Computed values

formula & space group & theory & melting point by a universal potential [K] & heat of fusion by a universal potential [kJ/mol] & change of volume on melting by a universal potential [%] \\
\hline
Zr2Te & Pnma & PET-MAD, by thermodynamic integration & 1570 & 64.2 & 6.5 \\
NdTb$_3$Zn$_2$ & P4/mmm, No. 123 & PET-OMat, by thermodynamic integration & 794 & 63.6 & 2.9 \\
Zr$_2$TaSi$_2$ & P4/mbm, No. 127 & PET-MAD, by thermodynamic integration & 2438 & 232.0 & 7.3 \\
Sr3CaBi12 & Im-3m & PET-MAD, by thermodynamic integration & 640 & 126 & 8.8 \\
CaCu$_2$Ga$_3$ & P6/mmm, No. 191 & PET-MAD, by thermodynamic integration & 762 & 55.2 & 5.5 \\
TaNiB & Pnma, No. 62 & PET-OMat, by thermodynamic integration & 1905 & 94.5 & 6.6 \\